DFT results

We ran DFT (PBEsol) on SnSi$_3$Ge$_2$C$_2$ (space group Cm) and found that its cell volume V is 263.0 Å³ and its number of formula units Z is 2. When InGa4As5 (space group I-4) is calculated with GFN1-xTB (tight binding), the cell volume V is 483.7 Å³ and the number of atoms in the cell is 20. When GeMoO$_4$ (space group I4$_1$md) is calculated with DFT (PBEsol), the cell volume V is 249.2 Å³ and the number of formula units Z is 4. When the lithium barium ruthenium oxide LiBa$_3$Ru$_2$O$_9$ (space group Cmcm) is calculated with r2SCAN meta-GGA, the cell volume V is 820.8 Å³ and the number of formula units Z is 4. We ran r2SCAN+rVV10 on the mercury rhodium selenide HgRh$_2$Se$_4$ (space group Fd$\bar{3}$m) and found that its cell volume V (56 atoms) is 1214 Å³. When V3S5Se (space group Cm) is calculated with rVV10, the cell volume V is 323.6 Å³ and the number of atoms in the cell is 18. When η-Ti$_3$N$_2$ is calculated with DFT (PBEsol), the cell volume V (hexagonal axes, Z = 3) is 164.0 Å³. When intermetallic Mg$_2$ZrRh$_4$In (space group P4/mmm) is calculated with r2SCAN meta-GGA, the cell volume V is 126.5 Å³ and the number of atoms in the cell is 8.